crystal & symmetry & functional & result \\
\hline
hafnium indium silicide (Hf$_{2}$InSi$_{2}$) & Immm & PET-OMat-S (machine-learned potential) & volume of the unit cell 185.2 Å³; number of atoms in the cell 10 \\
rutile niobium dioxide & P4$_{2}$/mnm & MACE-MPA-0 (machine-learned potential) & volume of the unit cell 73.36 Å³; number of atoms in the cell 6 \\
Ca4S3Se & P4/mmm & WC & volume of the unit cell 185.4 Å³; number of atoms in the cell 8 \\
Pb2SnSeTe2 & P-3m1 & r²SCAN+rVV10 & volume of the unit cell 189.6 Å³; number of atoms in the cell 6 \\
palladium gallium oxide (Pd$_{2}$Ga$_{2}$O$_{7}$) & C2/m & r²SCAN & volume of the unit cell 508.6 Å³; number of atoms in the cell 44 \\
Cd$_{3}$F$_{2}$Br$_{4}$ & I4/mmm & PBE+D3 & volume of the unit cell (Z = 2) 550.1 Å³ \\
lead beryllium zinc sulfide (PbBeZn$_{2}$S$_{4}$) & P3m1 & HSE06 & volume of the unit cell (8 atoms) 169.9 Å³ \\
ZnCdIn2Al2O8 & Imm2 & r²SCAN & volume of the unit cell 326.2 Å³; number of atoms in the cell 28 \\
Zr$_{3}$NiLiCuAl$_{3}$ & P$\bar{6}$2c & r²SCAN & volume of the unit cell 298.0 Å³; number of formula units Z 2 \\
Cs$_{6}$SCl$_{2}$ & Pnnm & r²SCAN+rVV10 & volume of the unit cell 1066 Å³; number of atoms in the cell 18 \\
Zr2TcAl3 & P63/mmc & r²SCAN & volume of the unit cell (Z = 2) 208.7 Å³; volume per atom 17.39 Å³ \\
titanium molybdenum nitride (TiMoN$_{2}$) & Pmm2 & PBEsol & volume of the unit cell (4 atoms) 38.34 Å³ \\
CaCO$_{3}$·H$_{2}$O & P3$_{1}$ & r²SCAN+rVV10 & volume of the unit cell 704.2 Å³; number of formula units Z 9 \\
silicon diselenide (SiSe$_{2}$) & Pa$\bar{3}$ & PBEsol+D3 & volume of the unit cell (Z = 4) 225.7 Å³; volume per atom 18.81 Å³ \\
Ba-La-Ru compound BaLa$_{2}$Ru & Pmmn & r²SCAN & volume of the unit cell 310.2 Å³; number of atoms in the cell 8 \\
NbSbS & Immm & r²SCAN & volume of the unit cell (12 atoms) 244.5 Å³ \\
BaSc2Bi2O & P4/mmm & r²SCAN+rVV10 & volume of the unit cell (6 atoms) 154.7 Å³; volume per atom 25.79 Å³ \\
TiHSeCl & R3m & r²SCAN+rVV10 & volume of the unit cell (hexagonal axes, Z = 3) 188.8 Å³ \\
Cd5ZnO6 & C2/m & r²SCAN & volume of the unit cell (24 atoms) 299.5 Å³ \\
MgZn4Se5 & R3m & B3LYP+SOC & volume of the unit cell (hexagonal axes) 741.5 Å³; number of formula units Z 3; volume per atom 24.72 Å³ \\
WSeTe & Pnnm & rev-vdW-DF2 & volume of the unit cell 277.3 Å³; number of formula units Z 4; volume per atom 23.11 Å³ \\
AlCl3 & P321, trigonal & r²SCAN & volume of the unit cell (12 atoms) 252.9 Å³; volume per atom 21.08 Å³ \\
cesium tetraiodozincate (Cs$_{2}$ZnI$_{4}$) & Pnma & r²SCAN & volume of the unit cell 1340 Å³; number of formula units Z 4 \\
ruthenium boride (Ru$_{5}$B$_{2}$) & P6$_{3}$/mmc & r²SCAN & volume of the unit cell 162.7 Å³; number of formula units Z 2 \\
NbSSe & P$\bar{6}$m2 & PBE+D3(BJ) & volume of the unit cell (12 atoms) 231.9 Å³; volume per atom 19.32 Å³ \\
iron hafnium selenide (Fe$_{2}$HfSe$_{4}$) & R$\bar{3}$m & r²SCAN+rVV10 & volume of the unit cell (hexagonal axes, Z = 3) 478.2 Å³ \\
iridium germanide (IrGe) & Pnma & RPBE & volume of the unit cell (Z = 4) 130.3 Å³; volume per atom 16.29 Å³ \\
CsRbH$_{4}$As$_{2}$ & Pm & BLYP & volume of the unit cell 230.4 Å³; number of atoms in the cell 8 \\
Y-Ni-In compound Y$_{2}$NiIn & P4/mmm & rMS-RPBEl & volume of the unit cell 92.48 Å³; number of formula units Z 1 \\
Na$_{2}$LiC$_{16}$Te & R$\bar{3}$m & r²SCAN & volume of the unit cell (hexagonal axes) 762.6 Å³; number of atoms in the cell 60; volume per atom 12.71 Å³ \\
indium vanadium fluoride (InVF$_{2}$) & R$\bar{3}$m & r²SCAN+U+rVV10 & volume of the unit cell (hexagonal axes) 220.9 Å³; number of formula units Z 3 \\
Sc-Co-Ga compound ScCoGa$_{5}$ & P4/mmm & HSE06 & volume of the unit cell 110.7 Å³; number of atoms in the cell 7 \\